Simulation summary

Within r2SCAN+rVV10, Sn(100) on YVO4(100) (zircon structure) (remark: this method failed a lab check: a work of adhesion's change between two substrates) is found to have a work of interfacial separation per unit area of 0.48 J m⁻², an interfacial work of adhesion (bounded above by 2γ of the metal) of 0.48 J m⁻² and a Young contact angle θ_Y of 101 degrees.

Fm-3m La(100) on F-43m BN(100), fit 2 was studied in r2SCAN+rVV10 (remark: this method failed a lab check: work of separation), where its interface separation energy equals 3.71 J m⁻².

Within r2SCAN+rVV10, monoclinic YTaO4(001) grown on monoclinic HfZrO4(10-2) [ferroelectric hafnia (210)] is found to have an interface separation energy of 1.77 J m⁻², a minimum distance across the interface d_min of 2.10 Å and an interfacial dipole energy of 0.03 eV.

Within r2SCAN+rVV10, orthorhombic CaZrO3(100) grown on monoclinic Sr2B2O5(001) is found to have an interface separation energy of 1.46 J m⁻², a minimum distance across the interface d_min of 2.23 Å and an interfacial dipole energy of 1.89 eV.

monoclinic Ni3Sn4(100) grown on bcc Ta(100) was studied in r2SCAN+rVV10, where its interface separation energy equals 4.03 J m⁻², its minimum distance across the interface d_min equals 2.44 Å and its work function difference (film minus the substrate) equals 0.401 eV.

cubic Ge(110) grown on β-SiB3(110) was studied in r2SCAN+rVV10, where its interface separation energy equals 2.42 J m⁻², its minimum distance across the interface d_min equals 2.03 Å and its interfacial dipole energy equals 0.451 eV.

NiAs-type RhTe(10-10) grown on tetragonal Zr3Ge(110) was studied in r2SCAN+rVV10, where its interface separation energy equals 3.44 J m⁻², its minimum distance across the interface d_min equals 2.56 Å and its work function difference (film minus the substrate) equals 0.99 eV.

Within r2SCAN+rVV10, hexagonal Ti(0001) grown on β-Mg2V2O7(010) (remark: this method failed a lab check: work of separation) is found to have an interface separation energy of 3.76 J m⁻².

Within r2SCAN+rVV10, tetragonal CuInSe2(101) grown on tetragonal CdSiAs2(101) is found to have an interface separation work (W_sep) of 0.75 J m⁻², a closest atomic contact across the interface of 2.57 Å and a dipole at the interface of 0.09 eV.

Within r2SCAN+rVV10, tetragonal NbP(103) grown on hexagonal MoC(10-10) is found to have an interface separation energy of 3.33 J m⁻², a minimum distance across the interface d_min of 1.77 Å and a work function difference (film minus the substrate) of -0.35 eV.

SiO2(001) [P41212] grown on rhombohedral Bi2Se3(0001) was studied in r2SCAN+rVV10, where its interface separation energy equals 0.23 J m⁻², its minimum distance across the interface d_min equals 2.12 Å and its interfacial dipole energy equals 0.61 eV.

Within r2SCAN+rVV10, InSe(0001) [P-6m2] grown on monoclinic V2O5(001) is found to have an interface separation energy of 0.24 J m⁻² and a minimum distance across the interface d_min of 2.99 Å.

Ag(111) bonded to Pt2Si(112) was studied in r2SCAN+rVV10, where its work of interfacial separation per unit area equals 2.36 J m⁻², its interfacial work of adhesion (bounded above by 2γ of the metal) equals 2.36 J m⁻², its Young contact angle θ_Y equals 25 degrees and its film–substrate separation equals 2.35 Å.

Within r2SCAN+rVV10, Ru(0001) bonded to TiN(001) is found to have a work of interfacial separation per unit area of 2.82 J m⁻², an interfacial work of adhesion (bounded above by 2γ of the metal) of 2.82 J m⁻², a Young contact angle θ_Y of 97.6 degrees and a film–substrate separation of 2.16 Å.

P6/mmm YSi2(10-11) on P6/mmm VB2(10-11) was studied in r2SCAN+rVV10, where its interface separation energy equals 2.05 J m⁻², its minimum distance across the interface d_min equals 2.08 Å and its work function difference (film minus the substrate) equals -0.56 eV.

Within r2SCAN+rVV10, monoclinic La2Si2O7(011) grown on orthorhombic ZnSiN2(010) is found to have an interface separation energy of 1.22 J m⁻², a minimum distance across the interface d_min of 1.90 Å and an interfacial dipole energy of -3.00 eV.